First-principles data

| Compound | Symmetry | Case | Functional | Remark | Result |
|---|---|---|---|---|---|
| P-62m TaN(10-11) on Pm-3m CsPbF3(100) | - | - | r²SCAN+rVV10 | - | closest atomic contact across the interface 1.96 angstrom; interface dipole potential 0.853 eV |
| monoclinic CuO₅Ti₂ | C2/c | - | Boltzmann equation in r²SCAN+U | without scattering by spins | ratio of maximum to minimum directional lattice thermal conductivity at 300 K from the Boltzmann transport equation with r2SCAN+U 1.41; lattice thermal conductivity along the least conductive direction at 300 K (BTE, r2SCAN+U) 4.77 W m⁻¹ K⁻¹; mean phonon thermal conductivity κph at 300 K calculated using r2SCAN with a Hubbard U correction 5.45 W m⁻¹ K⁻¹ |
| KCdPuCl6 | P-31c | - | r²SCAN+U | - | energy above hull (E_hull) 28 meV per atom; crystal density 3.54 g cm⁻³ |
| tetragonal HfRh | P4/mmm | same cell size and shape as TiRh | DFT-HSE06 | - | B0 356 GPa |
| hexagonal Nb₂PtZn₃ | P6₃/mmc | - | DFT-r2SCAN | - | number of electrons in occupied 4d states per Nb atom 4.6; Nb 4d-band center vs. EF (occupied states) -1.67 eV; number of electrons in occupied 5d states per Pt atom 9.0; Pt 5d-band center vs. EF (occupied states) -3.89 eV; number of electrons in occupied 3d states per Zn atom 9.9; Zn 3d-band center vs. EF (occupied states) -7.38 eV |
| monoclinic Ba₂OS₅ | C2 | - | DFT-PBEsol | doubtful: it relaxed to a cell whose proportions differ from the given one's by over 8% | formation energy per atom -1.1 eV per atom |
| rhombohedral Bi₆O₁₂Po | R3̄ | temperature: 900, bands: hse06, carriers: electrons, doping: 19 | strained cells' levels (r²SCAN, without spin-orbit coupling) | - | deformation potential constant E1 for electrons 2.7 eV |
| monoclinic H₃KO₈S₂ | P2₁/c | - | DFT-r2SCAN | - | shear modulus 9.2 GPa; Young's modulus E 23.3 GPa; Poisson ratio 0.26; crystal density 2.22 g cm⁻³; bulk modulus of elasticity 16.3 GPa; universal anisotropy index A^U 0.18 |
| rhombohedral SbSe₆Tl₇ | R3 | - | r²SCAN+rVV10 | - | energy above hull (E_hull) 56 meV per atom; atomization energy per atom 2.89 eV per atom; crystal density 7.73 g cm⁻³; energy of formation including the spin-orbit interaction -0.298 eV per atom |
| monoclinic FeNbO₄ | C2/m | (010) surface, terminated by FeNbO₄ over FeNbO₄, from the bulk band edges | DFT-HSE06 | - | surface EA 4.1 eV |
| rhombohedral Ni₆Ti₇ | R3̄m | - | DFT-r2SCAN | - | magnetic moment per atom 0.2 Bohr magnetons per atom |
| orthorhombic PtSn₄ | Ccce | - | DFT-r2SCAN | - | formation energy per atom -0.2 eV per atom |